{"formula": "Li2MnF5", "sg": "C2/c", "case": "neutral vacant Mn site (VMn), 32-atom supercell", "xc": "r²SCAN+rVV10", "net spin magnetic moment per cell [Bohr magnetons]": 3, "largest atomic spin magnetic moment [Bohr magnetons]": 2.532}
{"formula": "La3MoO6", "sg": "R-3", "case": "neutral H interstitial (H_i), 40-atom supercell", "xc": "r²SCAN+D3(BJ)", "remark": "not the ground state", "net spin magnetic moment per cell [Bohr magnetons]": 11, "largest atomic spin magnetic moment [Bohr magnetons]": 2.013}